DFT results

| crystal | space group | theory | bulk modulus (Reuss bound) at 300 K calculated with r²SCAN [GPa] |
|---|---|---|---|
| TiIrSbO6 | P42nm | r²SCAN, Reuss's bound at 300 K | 227.3 |
| rhombohedral Ca$_3$MoO$_6$ | R-3, rhombohedral | r²SCAN, Reuss's bound at 300 K | 112.0 |